{"compound": "F-43m ErNiSb(110) on Pnma BaCu2S2(100)", "method": "r²SCAN+rVV10", "work per unit area to separate the interface into two free surfaces [J/m2]": 1.84, "closest atomic contact across the interface [Å]": 2.34, "interface dipole [eV]": -0.768}
{"compound": "Ba4Pd", "space_group": "#221", "method": "LDA", "average volume per atom [Å3/atom]": 44}
{"compound": "Y2CoVN4", "space_group": "#5", "method": "r²SCAN", "mass density [g/cm³]": 5.61, "formation energy with respect to competing phases [meV/atom]": 188, "crystal binding energy relative to isolated atoms [eV/atom]": 5.74}
{"compound": "Mn2Ni5Si", "space_group": "#55", "system": "iron at the manganese position (Fe_Mn), 1 out of 8", "method": "r²SCAN", "near-Fermi-level density of states (DOS, window half-width ≈ 0.4 eV) [states/eV per atom]": 0.456, "spin polarization P close to the Fermi level [%]": -17.03, "cell spin magnetic moment [Bohr magnetons]": 40.75, "largest single-site spin moment (m_max) [Bohr magnetons]": 3.726}
{"compound": "Ba4Ga2Te2S5", "space_group": "P4/mbm", "method": "r²SCAN+rVV10", "calculated direct band gap [eV]": 2.40, "calculated electronic band gap Eg with SOC included [eV]": 2.24}
{"compound": "La2Rh", "space_group": "#166", "method": "PET-OMat-S (machine-learned potential)", "VRH shear modulus G [GPa]": 10.45, "Hill-averaged Young's modulus [GPa]": 26.73, "C11 [GPa]": 55.13, "C12 [GPa]": 26.06, "C13 [GPa]": 18.10, "C33 [GPa]": 13.78}
{"compound": "Ba2AgAu3", "space_group": "#69", "method": "r²SCAN", "density of states at the Fermi level with spin-orbit coupling [per eV per atom]": 0.35}
{"compound": "SrPdAs", "space_group": "#194", "method": "r²SCAN", "phonon cutoff energy [meV]": 28}